KSrSb (space group P63/mmc), (11-20) surface, 11.5 Å film | r2SCAN meta-GGA | surface formation energy 0.51 J/m^2
ZrHfSi₂(110) slab (space group P4/mmm), 8.0 Å slab | PET-OMAD-S (machine-learned potential) | surface formation energy 1.24 J/m^2